compound; space group; functional; result
Re2W7; #139; r²SCAN; cell volume V (18 atoms) 281.9 Å³
Ag3Cd; P63/mmc; PBE; "unit cell volume (Z = 2) 145.9 Å³; volume per atom 18.24 Å³"
Tl2NiAs4Se8; P-1; r2SCAN+rVV10; "volume of the unit cell (Z = 1) 394.3 Å³; volume per atom 26.29 Å³"
CdTiAl2; P4/mmm; HSE06; cell volume (Z = 1) 67.28 Å³